Q: What does r2SCAN give for La₃Mg₃Ru₂ (C2/m)?
A: The width of hyperbolic range is 0.00 eV and the mean interband ε2 from 800 to 2500 nm is 34.

Task: estimate the r2SCAN result for NbVCAs (P6₃mc).
Answer: width of hyperbolic range 0.00 eV and mean interband ε2 from 800 to 2500 nm 38

Q: What does r2SCAN give for Co2NiZnC (P4/mmm)?
A: The width of hyperbolic range is 0.00 eV and the mean interband ε2 from 800 to 2500 nm is 35.

Task: estimate the r2SCAN result for BaPdAl₄ (Cmcm).
Answer: width of hyperbolic range 0.00 eV and mean interband ε2 from 800 to 2500 nm 47

Q: What does r2SCAN give for Sc2GaC (P63/mmc)?
A: The width of hyperbolic range is 0.41 eV and the mean interband ε2 from 800 to 2500 nm is 19.

Task: estimate the r2SCAN result for LaPd2Al2 (I4/mmm).
Answer: width of hyperbolic range 0.00 eV and mean interband ε2 from 800 to 2500 nm 33

Task: estimate the r2SCAN result for ordered Mg₁.₅Zn₃.₅Au (R3̄m).
Answer: width of hyperbolic range 0.00 eV and mean interband ε2 from 800 to 2500 nm 77

Task: estimate the r2SCAN result for Y₂FeCoSi₂ (P4̄m2).
Answer: width of hyperbolic range 0.00 eV and mean interband ε2 from 800 to 2500 nm 28

Q: What does r2SCAN give for La2Pd4InSn (P-3m1)?
A: The width of hyperbolic range is 0.00 eV and the mean interband ε2 from 800 to 2500 nm is 28.

Q: What does r2SCAN give for ThCr2Si2-type PrNi₂As₂?
A: The width of hyperbolic range is 0.00 eV and the mean interband ε2 from 800 to 2500 nm is 31.

Q: What does r2SCAN give for La₃Zn₂Si₄ (C2/m)?
A: The width of hyperbolic range is 0.00 eV and the mean interband ε2 from 800 to 2500 nm is 26.

Task: estimate the r2SCAN result for YGaAl₄ (Immm).
Answer: width of hyperbolic range 0.00 eV and mean interband ε2 from 800 to 2500 nm 62